DFT results

crystal	symmetry	theory	result
CaYTeSe	No. 160	rev-vdW-DF2	cell volume V (hexagonal axes, 12 atoms) 328.6 Å³
SrAl2ZrO6	I-42m	SCAN	volume of the conventional unit cell 202.0 Å³; number of atoms in the cell 20; volume per atom 10.10 Å³
VO₂F	No. 54	r2SCAN+rVV10	volume of the conventional unit cell (32 atoms) 449.9 Å³
beta-NiAl	-	GGA-PBE	cell volume 24.15 Å³; number of atoms in the cell 2
PbGe₄O₉	No. 5	r²SCAN	unit cell volume 357.0 Å³; number of atoms in the cell 28
LaScRh	P4/nmm	rSCAN	volume of the conventional unit cell (6 atoms) 143.6 Å³
RbScZnBr₄Cl₂	No. 5	GGA-PBEsol	cell volume 573.3 Å³; number of formula units Z 2; volume per atom 31.85 Å³
Cr₂AlB₂	No. 65	DFT-LDA	unit cell volume 90.88 Å³; number of atoms in the cell 10
LiCuTe	F-43m	r²SCAN	unit cell volume (12 atoms) 226.2 Å³
Hf₄CN	No. 65	GGA-PBEsol	unit cell volume (12 atoms) 186.2 Å³; volume per atom 15.52 Å³
Ca₃(BO₃)P	No. 194	r²SCAN	unit-cell volume (Z = 2) 262.4 Å³; volume per atom 16.40 Å³
inverse trirutile Cr₂TeO₆	-	r²SCAN	cell volume V (18 atoms) 187.2 Å³